DFT results

Compound	Space group	Method	Result
Hf3Ti2S10	C2/m, No. 12	r²SCAN+D3(BJ)	conventional cell volume 631.9 Å³; number of formula units Z 2
Sr2MnGaO5	Fmmm, No. 69	r²SCAN+U	volume of the conventional unit cell 964.8 Å³; number of formula units Z 8; volume per atom 13.40 Å³
WMoAl2	P4mm	GGA-PBEsol	cell volume V 60.51 Å³; number of formula units Z 1
B4 magnesium selenide	-	PET-OMAD-S (machine-learned potential)	volume of the unit cell (Z = 2) 104.6 Å³
Ga2AlPAs2	Imm2, No. 44	GGA-PBE	unit cell volume (12 atoms) 272.5 Å³
Pt2PdCu3	P4/mmm, No. 123	HISS	unit cell volume 81.22 Å³; number of atoms in the cell 6
cadmium metatitanate	R3c, No. 161	GGA-PBEsol	volume of the conventional unit cell (hexagonal axes) 337.3 Å³; number of atoms in the cell 30
HfTiRh2	P4/mmm	r2SCAN meta-GGA	conventional cell volume 63.96 Å³; number of formula units Z 1
Y3Zn2Al7	R-3m, No. 166	r2SCAN meta-GGA	unit-cell volume (hexagonal axes) 679.3 Å³; number of formula units Z 3
CuCo2AlO4	C2/m, No. 12	GGA-PBE	volume of the unit cell (16 atoms) 165.6 Å³
Mn3Ru2CoAs3	Amm2, No. 38	r2SCAN meta-GGA	unit cell volume 255.4 Å³; number of atoms in the cell 18; volume per atom 14.19 Å³
alpha-TiPd	-	AM05	cell volume V (Z = 2) 60.24 Å³
ruthenia	P42/mnm, No. 136	r2SCAN meta-GGA	conventional cell volume 62.88 Å³; number of formula units Z 2
SrVSbO6	Cm	MS2	unit cell volume 251.8 Å³; number of formula units Z 2; volume per atom 13.99 Å³
HfTa3C2As2	P3m1	PET-OMat-S (machine-learned potential)	cell volume (8 atoms) 117.8 Å³
Mg5ZnTeS2Se3	P1, No. 1	PET-OMat-S+D3(BJ) (machine-learned potential)	cell volume (12 atoms) 300.1 Å³; volume per atom 25.01 Å³